Computed values

r2SCAN+rVV10 gives amorphous Si0.88B0.06Ca0.06O0.456N0.969 (remark: a learned potential made the glass) an electronic contribution to the dielectric constant of 3.46 and a static dielectric constant κ of 7.28.

r2SCAN+rVV10 gives amorphous (SiO2)0.802(La2O3)0.114(Al2O3)0.084 (remark: a learned potential made the glass) an electronic contribution to the dielectric constant of 2.60 and a static dielectric constant κ of 7.23.

r2SCAN+rVV10 gives amorphous B57Si43 oxide (remark: a learned potential made the glass) an electronic contribution to the dielectric constant of 2.14 and a static dielectric constant κ of 3.54.

r2SCAN+rVV10 gives amorphous (SiO2)0.71(MgO)0.29 (remark: a learned potential made the glass) an electronic contribution to the dielectric constant of 2.37 and a static dielectric constant κ of 5.51.

r2SCAN+rVV10 predicts that amorphous (TiO2)0.667(HfO2)0.258(Lu2O3)0.075 (remark: a learned potential made the glass) has an electronic contribution to the dielectric constant of 5.14 and a static dielectric constant κ of 27.1.

r2SCAN+rVV10 predicts that amorphous Ge34Te26Se30S10 (at.%) (remark: a learned potential made the glass) has an electronic contribution to the dielectric constant of 9.50 and a static dielectric constant κ of 14.9.

r2SCAN+rVV10 predicts that amorphous (Ta2O5)0.333(HfO2)0.485(Y2O3)0.182 (remark: a learned potential made the glass) has an electronic contribution to the dielectric constant of 4.38 and a static dielectric constant κ of 21.1.

r2SCAN+rVV10 predicts that amorphous (Al2O3)0.471(ZnO)0.529 (remark: a learned potential made the glass) has an electronic contribution to the dielectric constant of 3.05 and a static dielectric constant κ of 9.32.

r2SCAN+rVV10 gives amorphous Hf59Al30Ti11 oxide (remark: a learned potential made the glass) an electronic contribution to the dielectric constant of 4.01 and a static dielectric constant κ of 16.6.

r2SCAN+rVV10 gives amorphous Si72Zr23P5 oxide (remark: a learned potential made the glass) an electronic contribution to the dielectric constant of 2.55 and a static dielectric constant κ of 6.09.

r2SCAN+rVV10 predicts that amorphous Ge23Sb23Te25Se29 (at.%) (remark: a learned potential made the glass) has an electronic contribution to the dielectric constant of 15.0 and a static dielectric constant κ of 35.8.

r2SCAN+rVV10 predicts that amorphous (HfO2)0.578(TiO2)0.235(Ta2O5)0.07(ZrO2)0.118 (remark: a learned potential made the glass) has an electronic contribution to the dielectric constant of 4.69 and a static dielectric constant κ of 21.4.

r2SCAN+rVV10 gives amorphous Sn80Zr14Zn6 oxide (remark: a learned potential made the glass) an electronic contribution to the dielectric constant of 4.31 and a static dielectric constant κ of 14.9.

r2SCAN+rVV10 gives amorphous Zn38Ge30W20Ga12 oxide (remark: a learned potential made the glass) an electronic contribution to the dielectric constant of 3.43 and a static dielectric constant κ of 11.4.

r2SCAN+rVV10 gives amorphous Si0.4Al0.31Hf0.29O1.581N0.176 (remark: a learned potential made the glass) an electronic contribution to the dielectric constant of 3.13 and a static dielectric constant κ of 9.63.

r2SCAN+rVV10 predicts that amorphous ZnO–In2O3 (85.1 mol% ZnO, 14.9 mol% In2O3) (remark: a learned potential made the glass) has an electronic contribution to the dielectric constant of 4.49 and a static dielectric constant κ of 14.5.

r2SCAN+rVV10 predicts that amorphous Si44N32C24 at 2.489 g/cm³ (remark: a learned potential made the glass) has an electronic contribution to the dielectric constant of 5.89 and a static dielectric constant κ of 10.1.

r2SCAN+rVV10 gives amorphous Ge23Sb18Se59 (remark: a learned potential made the glass) an electronic contribution to the dielectric constant of 9.38 and a static dielectric constant κ of 20.2.

r2SCAN+rVV10 predicts that amorphous As6Te7Se87 (at.%) (remark: a learned potential made the glass) has an electronic contribution to the dielectric constant of 7.83 and a static dielectric constant κ of 11.2.

r2SCAN+rVV10 gives amorphous Ge19As27Te40Se14 (at.%) (remark: a learned potential made the glass) an electronic contribution to the dielectric constant of 13.1 and a static dielectric constant κ of 18.9.